Computed values

crystal; symmetry; functional; result
Ti₂Au₂AlGa; P-4m2; DFT (r2SCAN); cell volume V (6 atoms) 111.2 Å³
ZrTi₃Pb₂O₄; Amm2; hybrid DFT (HSE06); "cell volume V 318.5 Å³; number of formula units Z 2; volume per atom 15.92 Å³"
TlAgTa₂O₆; Imm2; DFT (r2SCAN); "cell volume V (Z = 4) 587.2 Å³; volume per atom 14.68 Å³"
AgCuInGaTe₄; I-4; DFT (r2SCAN); "cell volume V 488.0 Å³; number of atoms in the cell 16"
Ho3Pt2Ga9; Immm; DFT (r2SCAN); "cell volume V 505.1 Å³; number of atoms in the cell 28; volume per atom 18.04 Å³"
MgSnO; P3m1; r2SCAN+rVV10; cell volume V (6 atoms) 93.66 Å³
rock-salt tin arsenide; Fm-3m; DFT (PBEsol); "cell volume V 186.0 Å³; number of atoms in the cell 8"
NbW₃S₈; Imm2; PBE+D3(BJ); "cell volume V 423.1 Å³; number of atoms in the cell 24"
KLaZrTiO₆; P2/m; DFT (r2SCAN); cell volume V (Z = 1) 130.2 Å³
BaZnAsH; P3m1; rSCAN; "cell volume V 82.85 Å³; number of formula units Z 1"
VPd₆Cu₂; C2/m; DFT (r2SCAN); "cell volume V 253.3 Å³; number of atoms in the cell 18"
Bi₂SnTe; I-42d; DFT (PBEsol); cell volume V (Z = 4) 654.4 Å³
Ga4Bi3As; P-43m; r2SCAN+rVV10; cell volume V (Z = 1) 232.5 Å³
Sc₂La; Fd-3m; PET-OMAD-S (machine-learned potential); cell volume V (Z = 8) 702.7 Å³
Hf2TaFe3Sb3; Imm2; DFT (PBE); cell volume V (Z = 2) 335.0 Å³
ordered ScAl₀.₅Ga₀.₅; Amm2; DFT-LDA; cell volume V (8 atoms) 148.8 Å³
CdPSe₃; R-3; PET-OMAD-S+D3(BJ) (machine-learned potential); cell volume V (hexagonal axes, Z = 6) 673.9 Å³
AgAu₂Bi; P4/mmm; DFT (r2SCAN); "cell volume V (Z = 1) 82.24 Å³; volume per atom 20.56 Å³"
ScTi₂Tc₄; R-3m; DFT (r2SCAN); "cell volume V (hexagonal axes) 321.1 Å³; number of formula units Z 3"
In3Ga3NAs5; Pmm2; r2SCAN+SOC; "cell volume V 278.0 Å³; number of formula units Z 1"
C₁₄H₁₆Cl₂PtS₂; P-1; r2SCAN+rVV10; "cell volume V 384.3 Å³; number of formula units Z 1"
W₈Mo₃Te₆S₁₆; P321; HSE06+D3; "cell volume V 636.2 Å³; number of formula units Z 1"
rhombohedral B₁₃C₂; -; hybrid DFT (HSE06); cell volume V (hexagonal axes, Z = 3) 331.7 Å³
zinc-blende SnSi; -; GFN1-xTB (tight binding); "cell volume V 219.5 Å³; number of formula units Z 4"
CrNi₃Al₂; Cmmm; SevenNet-0 (machine-learned potential); "cell volume V 143.9 Å³; number of atoms in the cell 12"
FePt₅; P4/mmm; MEAM (force field); "cell volume V 87.00 Å³; number of formula units Z 1; volume per atom 14.50 Å³"
Fe₂PtNi; P4/mmm; PET-OMat-S (machine-learned potential); cell volume V (Z = 1) 50.43 Å³
Ruddlesden-Popper barium orthostannate; -; rigid-ion Morse (force field); "cell volume V 229.1 Å³; number of atoms in the cell 14; volume per atom 16.36 Å³"
Ba₂NiPtO₆; P2₁/m; r2SCAN+U; "cell volume V 288.6 Å³; number of atoms in the cell 20"
NaCd₂GaTe₄; I-42m; r2SCAN+rVV10; cell volume V (16 atoms) 545.1 Å³
Sc₂YAl₂N₅; C2/m; PET-MAD-S 1.6+D3(BJ) (machine-learned potential); "cell volume V (Z = 2) 214.2 Å³; volume per atom 10.71 Å³"
Sc₄InN₅; Immm; hybrid DFT (HSE06); "cell volume V 231.0 Å³; number of formula units Z 2; volume per atom 11.55 Å³"